First-principles data

- arsenious sulfide (As2S3) (space group #33): r2SCAN+rVV10 net moment per formula unit 0.00 μB
- MoAmO5 (space group #14): DFT-r2SCAN total magnetic moment 5.00 μB/formula unit
- V3HfSSe7 (space group Cm): DFT-HSE06 (remark: another spin order may be lower) net moment 3.30 μB/formula unit
- Ni6CoFe3 (space group #11): DFT-PBEsol magnetic moment 13.27 μB/formula unit
- CoNb2O6 (space group Pbcn): r2SCAN0 net moment per formula unit 3.00 μB
- Ba2MoN2 (space group Pnma): DFT-r2SCAN magnetic moment per formula unit 0.00 μB
- Cs2NiF5 (space group P4/mmm): HISS net magnetic moment 0.00 μB per formula unit
- Pt3Co3ReMn2V3 (space group #2): DFT-r2SCAN (remark: doubtful; another spin order may be lower) magnetic moment per formula unit 7.20 μB